First-principles data

At the r2SCAN meta-GGA level, ErTl in Cmcm shows a unit cell volume (8 atoms) of 219.0 Å³.

At the PET-OMat-S (machine-learned potential) level, A-type gadolinium(III) oxide shows a unit cell volume of 72.35 Å³ and a number of formula units Z of 1.

At the r2SCAN meta-GGA level, CsCl-type PdCu shows a conventional cell volume (Z = 1) of 26.57 Å³ and a volume per atom of 13.29 Å³.

At the r2SCAN meta-GGA level, tetragonal samarium oxyfluoride shows a volume of the conventional unit cell (Z = 2) of 86.52 Å³ and a volume per atom of 14.42 Å³.

At the DFT (PBE) level, HfZr2TiO8 in Pm shows a volume of the conventional unit cell (12 atoms) of 242.9 Å³.

At the PET-MAD-S 1.6 (machine-learned potential) level, LaAuAgGe2 in I-4m2 shows a conventional cell volume of 206.6 Å³ and a number of formula units Z of 2.

According to PET-OMAD-S (machine-learned potential), ScTi2Al4 in I4/mmm has a unit cell volume of 240.0 Å³, a number of formula units Z of 2 and a volume per atom of 17.14 Å³.

According to r2SCAN meta-GGA, Li2NiN in P-3m1 has a unit cell volume (4 atoms) of 42.52 Å³.

At the r2SCAN meta-GGA level, Ir7PtBe2Ga6 in P4mm shows a volume of the unit cell of 210.9 Å³, a number of atoms in the cell of 16 and a volume per atom of 13.18 Å³.

At the r²SCAN+U level, Rb4Cu2HgO4 in Pbam shows a volume of the unit cell of 1025 Å³ and a number of formula units Z of 4.

At the DFT (PBE) level, cubic barium titanium oxide in Pm-3m shows a unit cell volume (5 atoms) of 65.30 Å³.

According to PBE+rVV10L, Hf2MoCN2 in P3m1 has a volume of the unit cell (6 atoms) of 68.24 Å³.

According to r2SCAN meta-GGA, RaSrLuBiO6 in Pc has a volume of the unit cell (Z = 2) of 306.6 Å³.

At the r2SCAN meta-GGA level, SrAu3Sc4O12 in Im-3 shows a cell volume of 484.0 Å³ and a number of formula units Z of 2.

According to r2SCAN meta-GGA, La2MgRh3Sn4 in P-4m2 has a unit cell volume (10 atoms) of 227.6 Å³.

According to DFT (PBEsol), NiPd3Au3In2 in Cm has a cell volume V (Z = 2) of 287.8 Å³ and a volume per atom of 15.99 Å³.

According to r2SCAN meta-GGA, NaLuMo2O8 in P2 has a volume of the unit cell (Z = 1) of 148.1 Å³.

According to Stillinger-Weber (force field), Cd2Zn2S3Se in Pmm2 has a volume of the unit cell of 183.5 Å³ and a number of formula units Z of 1.

According to rev-vdW-DF2, WTi3Se2Te6 in P3m1 has a volume of the unit cell (12 atoms) of 305.5 Å³.

According to MS0, Y4Au2InGa in R-3m has a cell volume (hexagonal axes) of 572.6 Å³ and a number of atoms in the cell of 24.

According to MACE-MPA-0 (machine-learned potential), Nb10CrRe in I4/mmm has a cell volume V of 416.6 Å³ and a number of atoms in the cell of 24.

According to PET-OMAD-S (machine-learned potential), MgHgBeS3 in Imm2 has a unit cell volume (Z = 2) of 242.4 Å³ and a volume per atom of 20.20 Å³.

According to r2SCAN meta-GGA, Al7P2As2Sb3 in R3m has a unit cell volume (hexagonal axes) of 1044 Å³ and a number of atoms in the cell of 42.

According to MACE-MPA-0 (machine-learned potential), Hf5Co in Cmmm has a unit-cell volume (Z = 2) of 238.4 Å³.